Computed values

Task: estimate the PET-OMat-S (machine-learned potential) result for Ge1 Sc1 Te1 in P4/nmm.
Answer: unit cell volume (6 atoms) 133.1 Å³